r2SCAN+rVV10 and r2SCAN run on 4H-PbI2 [P63mc] finished: elastic constant (C11) = 26.1 GPa, elastic constant (C12) = 10.7 GPa, elastic constant (C13) = 9.3 GPa, elastic constant (C33) = 19.3 GPa, elastic constant (C44) = 6.3 GPa
r2SCAN+rVV10 run on RhGaSe₃ [P2₁/m] finished: nearest neighbours (Ga–Se) = 2.35 Å, nearest neighbours (Rh–Se) = 2.46 Å
DFT-PBEsol run on In₆AgCuNi₄ [P2/m] finished: formation energy = -0.13 eV/atom
DFT (r2SCAN) run on Os₂U [P6₃/mmc], 189Os Mössbauer spectrum finished: mean isomer shift against a source of ¹⁸⁹Ir = -1.42 mm/s
DFT (r2SCAN) run on Au₂PdY [Pmmn] finished: unscreened plasma energy of free electrons = 4.92 eV, least unscreened plasma energy over polarisations = 3.97 eV, lowest plasmon = 11.01 eV, sunlight absorbed by an opaque piece = 44 %, daylight through a 10 nm film = 31 %, width of hyperbolic range = 0.00 eV
r2SCAN with HSE06 band edges run on Sr-hardystonite (ZnSr₂Si₂O₇), substitutional lithium on the zinc site (remark: further charges may be stable) finished: zero phonon line (electron capture at charge 0) = 4.39 eV, relaxation energy (electron capture at charge 0) = 1.69 eV, mean phonon energy (electron capture at charge 0) = 64 meV, lower bound on the Huang Rhys factor (electron capture at charge 0) = 26.5, classical barrier to nonradiative capture (electron capture at charge 0) = 1.07 eV, emission peak if radiative (electron capture at charge 0) = 2.70 eV
r2SCAN+SOC run on PtRuO₄ [Cmmm], +2.4% (001) biaxial strain, out-of-plane dimension fixed finished: density of states within about 0.2 eV of the Fermi level = 0.564 states/eV per atom, energy relative to the unstrained cell = 19.93 meV/atom, mean in-plane stress, positive in tension = 11.74 GPa
DFT (r2SCAN) run on Zn₂Rh₃Zr₃ [P6₃/mcm] finished: colour CIELAB (L*) = 80, colour CIELAB (a*) = 1, colour CIELAB (b*) = -1, colour CIELAB (C*) = 2
DFT (r2SCAN) run on Cu₄MgSc₃ [R3̄m] finished: resistivity times mean free path along worst axis = 15.5 ×10⁻¹⁶ Ω m²
r2SCAN shifted to the HSE06 gap + spin-orbit coupling run on Bi₄CaSi₃O₁₃ [P6₃] finished: refractive index at long wavelengths = 2.09, electronic permittivity = 4.38, refractive index at 589 nm = 2.16, birefringence at long wavelengths = 0.036, birefringence at 589 nm = 0.046, Abbe number = 22
r2SCAN + spin-orbit coupling run on Ca5Sb3F [I4/mcm], electrons (remark: The undoped crystal's own electrons and holes change the coefficient by 10 μV/K or more up to 10¹⁸ per cm³ at 600 K and up to 10¹⁹ at 900 K, and the second set's often at heavier doping and lower temperature too. Those values hang on the gap, and on giving electrons and holes the same relaxation time. r2SCAN usually makes a gap too narrow. HSE06 gives these bands a gap of 0.81 eV) finished: Seebeck coefficient at 900 K (doping 1e+18 per cm³) = -77 μV/K, Seebeck coefficient at 900 K (doping 1e+19 per cm³) = -435 μV/K, Seebeck coefficient at 900 K (doping 1e+20 per cm³) = -283 μV/K, Seebeck coefficient at 900 K (doping 1e+21 per cm³) = -108 μV/K
DFT (r2SCAN) run on AlMnZr [Imma] finished: mean Bader charge (Zr) = 1.10 e, mean Bader charge (Mn) = -0.83 e, mean Bader charge (Al) = -0.27 e
r2SCAN+rVV10 run on Ag4Te2SeS5 [Amm2] finished: interband ε2 (0.5 eV) = 6.5, interband ε2 (0.75 eV) = 2.7, interband ε2 (1 eV) = 2.2, interband ε2 (1.25 eV) = 6.7, interband ε2 (1.5 eV) = 9.9, interband ε2 (2 eV) = 9.3
r2SCAN+U run on LaCo3Cr4O12 [Im-3] finished: gap slope with pressure = 4.1 meV/GPa, calculated gap slope with log volume = -0.91 eV, calculated least direct gap slope with log volume = -1.32 eV, log moment slope with log volume = 0.40, hydrostatic bulk modulus = 222 GPa
DFT (r2SCAN) run on Al₄AgMgBa₂ [C2/m] (remark: doubtful: the k-mesh, or the interpolation on it, may be too coarse) finished: shortest distance from Ag to its first shell of neighbours = 2.651 Å, longest distance from Ag to its first shell of neighbours = 2.668 Å
HSE06 + spin-orbit coupling run on Mg₂SrBa₃Si₄O₁₄ [Cm], electrons finished: highest power factor over relaxation time (300 K) = 2.8 ×10¹⁰ W/(m K² s), highest power factor over relaxation time (600 K) = 7.7 ×10¹⁰ W/(m K² s), highest power factor over relaxation time (900 K) = 14 ×10¹⁰ W/(m K² s)